First-principles data

Calculations on SrLaTe2 (R-3m) with r2SCAN+rVV10 yield a cell volume (hexagonal axes) of 420.1 Å³ and a number of atoms in the cell of 12.